Simulation summary

We ran r2SCAN meta-GGA on BiGe₂Y₂ in P4/mbm and found that its energy above hull is 133 meV/atom, its cohesive energy is 4.39 eV/atom, its states at Fermi level is 0.48 per eV per atom, its unenhanced Sommerfeld coefficient is 5.65 mJ/(mol K²), its density is 7.28 g/cm³ and its formation energy with spin-orbit coupling is -0.714 eV/atom. When La2Y3Ni2 in C2/m is calculated with r2SCAN meta-GGA, the energy above hull is 30 meV/atom, the cohesive energy is 4.41 eV/atom, the states at Fermi level is 0.93 per eV per atom, the unenhanced Sommerfeld coefficient is 15.40 mJ/(mol K²) and the density is 5.76 g/cm³. We ran r2SCAN meta-GGA on Se₁₆Ti₄₅ in C2/m and found that its energy above hull is 0.0 meV/atom, its cohesive energy is 4.86 eV/atom, its states at Fermi level is 0.71 per eV per atom, its unenhanced Sommerfeld coefficient is 102.5 mJ/(mol K²) and its density is 5.65 g/cm³. When CeOPTc in P4/nmm is calculated with r2SCAN meta-GGA, the energy above hull is 0.0 meV/atom, the cohesive energy is 6.22 eV/atom, the states at Fermi level is 0.94 per eV per atom, the unenhanced Sommerfeld coefficient is 8.84 mJ/(mol K²) and the density is 7.21 g/cm³. When MgPd₂Sr₂ in Fdd2 is calculated with r2SCAN meta-GGA, the energy above hull is 9 meV/atom, the cohesive energy is 3.27 eV/atom, the states at Fermi level is 0.39 per eV per atom, the unenhanced Sommerfeld coefficient is 4.65 mJ/(mol K²) and the density is 5.29 g/cm³. We ran r2SCAN meta-GGA on PdTi₂V in P4₂/mmc and found that its energy above hull is 66 meV/atom, its cohesive energy is 4.82 eV/atom, its states at Fermi level is 1.09 per eV per atom, its unenhanced Sommerfeld coefficient is 10.28 mJ/(mol K²) and its density is 6.85 g/cm³. We ran r2SCAN meta-GGA on FeH₅Zr₂ in P4/ncc and found that its energy above hull is 65 meV/atom, its cohesive energy is 3.89 eV/atom, its states at Fermi level is 0.20 per eV per atom, its unenhanced Sommerfeld coefficient is 3.68 mJ/(mol K²) and its density is 5.97 g/cm³. When MgRuScZr in P4mm is calculated with r2SCAN meta-GGA, the energy above hull is 58 meV/atom, the cohesive energy is 4.78 eV/atom, the states at Fermi level is 0.45 per eV per atom, the unenhanced Sommerfeld coefficient is 4.28 mJ/(mol K²) and the density is 5.44 g/cm³. We ran r2SCAN meta-GGA on Al₂Cu₄NiZn in P4/mmm and found that its energy above hull is 87 meV/atom, its cohesive energy is 3.82 eV/atom, its states at Fermi level is 0.36 per eV per atom, its unenhanced Sommerfeld coefficient is 6.72 mJ/(mol K²) and its density is 7.40 g/cm³. We ran r2SCAN meta-GGA on NiY₁₀Zn₃ in P6₃/mmc and found that its energy above hull is 14 meV/atom, its cohesive energy is 3.81 eV/atom, its states at Fermi level is 0.60 per eV per atom, its unenhanced Sommerfeld coefficient is 19.9 mJ/(mol K²) and its density is 5.08 g/cm³. We ran r2SCAN meta-GGA on AuCu₂ in Cmcm and found that its energy above hull is 5 meV/atom, its cohesive energy is 3.78 eV/atom, its states at Fermi level is 0.29 per eV per atom, its unenhanced Sommerfeld coefficient is 2.04 mJ/(mol K²), its density is 13.22 g/cm³ and its formation energy with spin-orbit coupling is -0.053 eV/atom. When AuRh₂Zn₈ in C2/m is calculated with r2SCAN meta-GGA, the energy above hull is 51 meV/atom, the cohesive energy is 2.65 eV/atom, the states at Fermi level is 0.22 per eV per atom, the unenhanced Sommerfeld coefficient is 5.7 mJ/(mol K²), the density is 9.84 g/cm³ and the formation energy with spin-orbit coupling is -0.286 eV/atom.